Computed values

* Ta₂GaC MAX phase (P6₃/mmc, #194): OFR2 volume 14.1 Å³/atom
* YRh₂Ga₃ (P6/mmm, #191): HSE06 (remark: doubtful: it includes the strain energy of another functional's geometry) formation energy -0.91 eV/atom
* Mg3Ag3AuZn2 (P-62m): r2SCAN interband ε2 (0.5 eV) 69, interband ε2 (0.75 eV) 72, interband ε2 (1 eV) 71, interband ε2 (1.25 eV) 47, interband ε2 (1.5 eV) 28, interband ε2 (2 eV) 13
* CsCeReN₄ (P2₁/m, #11): HSE06 calculated least direct gap 2.45 eV, calculated band gap with spin-orbit coupling 2.31 eV, calculated least direct gap with spin-orbit coupling 2.35 eV
* Na₂BiInSe₄ (P2/m, #10): r2SCAN+rVV10 hole mass (along b) 0.47 m_e, hole mass (at 5° from the normal to the bc plane) 0.72 m_e, hole mass (at 5° from c) 3.3 m_e
* AuInS₂ (P6₃/mmc, #194), absolute temperature 300 K: r2SCAN lattice thermal conductivity within one 100 nm grain (a) 3.2 W/(m K), lattice thermal conductivity within one 100 nm grain (b) 3.2 W/(m K), lattice thermal conductivity within one 100 nm grain (c) 7.6 W/(m K)
* PdPtAl₄ (P4/mmm, #123): r2SCAN (remark: doubtful) density of states within about 0.4 eV of the Fermi level 0.319 states/eV per atom
* Sc₃MgCo₂ (P4/mmm, #123), double counting: fixed, kelvin: 600: r2SCAN+DMFT at 600 K with a fixed double counting magnetic ions' share of the states at the poorer edge of the gap by DMFT, taken as 0 if there is no gap or a wide band sets it 0.00 %
* La2ScMg5 (I4/mmm): r2SCAN interband ε2 (0.5 eV) 64, interband ε2 (0.75 eV) 48, interband ε2 (1 eV) 43, interband ε2 (1.25 eV) 34, interband ε2 (1.5 eV) 26, interband ε2 (2 eV) 19
* Ba₆PdIn (C2/m, #12): r2SCAN+rVV10 resistivity times mean free path along worst axis 67.2 ×10⁻¹⁶ Ω m², spin polarisation of current -26 %
* Cs2NaMg2H7 (I4/mmm): r2SCAN+rVV10 shifted to the HSE06 gap onset of direct absorption at 1 per μm 4.06 eV, calculated onset above band gap 0.03 eV, onset of direct absorption at 10 per μm 4.74 eV, direct absorption at 589 nm 0.00 per μm, efficiency of an ideal solar cell 0.5 μm thick by direct absorption 0.0 %
* Cs2NaPuF6 (Fm-3m): r2SCAN calculated band gap 1.44 eV
* CsMo₃₅Sb₁₄P₂₈ (P-6, #174): r2SCAN+rVV10 density 6.74 g/cm³, energy above competing phases 51 meV/atom, cohesive energy 4.97 eV/atom, states at Fermi level 0.50 per eV per atom
* Sr₅Pd₂Sn (Fmmm, #69), Bi at the Sn position, substitution level 1/4: PBEsol density of states within about 0.4 eV of the Fermi level 0.610 states/eV per atom
* Sr₂Pd₃In (R-3m, #166): r2SCAN shear modulus 28.3 GPa, Young's modulus 75.4 GPa, Poisson ratio 0.33, density 7.69 g/cm³, hydrostatic bulk modulus 74.7 GPa, universal anisotropy index 0.86
* Al₃PAsSb (C222, #21), at the lattice parameters of Ga₃PAsSb: HSE06 calculated smallest direct gap 1.510 eV
* TlHSeO₄ (P2₁/m, #11): r2SCAN electron mass (at 8° from [10−1]) 0.51 m_e, electron mass (along b) 0.65 m_e, electron mass (at 22° from [101]) 0.86 m_e
* Nb7B4C4 (Immm): phonons alone in r2SCAN, at 300 K mean free path of electrons at 300 K in r2SCAN, with any correction for spin-orbit coupling 9.6 nm, phonon-limited resistivity at 300 K 27.78 μΩ cm
* PbRuF₆ (P-1, #2): r2SCAN sizes of spin moments (with spin-orbit coupling, Ru) 1.17 μB, net spin moment (with spin-orbit coupling) 1.99 μB per formula unit
* Nb₂Ag (I4/mmm, #139): BEEF-vdW formation energy 0.17 eV/atom
* TiOsP (P-62m, #189): r2SCAN interband ε2 (0.5 eV) 39, interband ε2 (0.75 eV) 44, interband ε2 (1 eV) 27, interband ε2 (1.25 eV) 22, interband ε2 (1.5 eV) 24, interband ε2 (2 eV) 23
* PbSnTe₂ (P4/mmm, #123), hole transport: r2SCAN+SOC (remark: The undoped crystal's own electrons and holes change the coefficient by 10 μV/K or more up to 10¹⁹ per cm³ at 300 K, up to 10¹⁹ at 600 K and up to 10²⁰ at 900 K, and the second set's often at heavier doping and lower temperature too. Those values hang on the gap, and on giving electrons and holes the same relaxation time. r2SCAN usually makes a gap too narrow. HSE06 gives these bands a gap of 0.04 eV) Seebeck coefficient at 600 K (doping 1e+19 per cm³) 77 μV/K, Seebeck coefficient at 600 K (doping 1e+20 per cm³) 141 μV/K, Seebeck coefficient at 600 K (doping 1e+21 per cm³) 76 μV/K
* B_Si substitutional impurity at the TiN(001)∥Si(001) interface, 2D concentration of 1.35×10¹⁴ atoms per cm²: r2SCAN (remark: an idealized interface; this method failed its lab check) segregation energy (from the interior of Si) -0.58 eV, shift of the electron barrier (doped less clean) 0.18 eV
* TiSn₂As₄ (I-4, #82): r2SCAN+rVV10 magnetic moment 0.00 μB/atom
* C₇H₁₂O₁₀PbS (P-1, #2): r2SCAN+rVV10 bulk over shear modulus 2.78, longitudinal sound speed 4.11 km/s, transverse sound speed 2.03 km/s, mean sound speed 2.28 km/s, Debye temperature 320 K, minimum lattice thermal conductivity 1.0 W/(m K)
* ScTaAl₄ (F-43m, #216): r2SCAN field gradient Vzz (Sc) 0.00 ×10²¹ V/m², field gradient Vzz (Ta) 0.00 ×10²¹ V/m², field gradient Vzz (Al) 0.29 ×10²¹ V/m², field gradient's asymmetry (Al) 0.00, quadrupole coupling size (Al) 1.02 MHz, highest NQR line (Al) 0.307 MHz
* Sc₂Si₄O₁₁ (P-1, #2), uniaxially strained by +0.8% along [100]: rev-vdW-DF2 calculated band gap 4.12 eV
* HfZrO (P21/c): r2SCAN elastic constant (C11) 325 GPa, elastic constant (C12) 103 GPa, elastic constant (C13) 97.2 GPa, elastic constant (C22) 313 GPa, elastic constant (C23) 102 GPa, elastic constant (C33) 326 GPa
* BaAu₂GaGe (P4/nmm, #129): r2SCAN (remark: metallic, and in good metals electrons carry most of the heat) bulk over shear modulus 2.46, longitudinal sound speed 3.37 km/s, transverse sound speed 1.73 km/s, mean sound speed 1.94 km/s, Debye temperature 204 K, minimum lattice thermal conductivity 0.47 W/(m K)
* Ti₂Rh₄SiGe (Cmmm, #65), (001) in-plane biaxial strain of -0.75%: HSE06 lowest optical phonon at the zone centre (negative if imaginary) 27.05 cm⁻¹
* Sc5Mg2Pd2Ag (P4/mbm): r2SCAN resistivity times mean free path along worst axis 27.8 ×10⁻¹⁶ Ω m²
* Hf4Nb3C7 (C2/m): PBEsol volume 11.6 Å³/atom